| formula | space group | theory | bulk modulus [GPa] | expt. |
|---|---|---|---|---|
| hcp yttrium | P6_3/mmc, hexagonal | BLYP | 39 | bulk modulus 41.2 GPa (hexagonal) |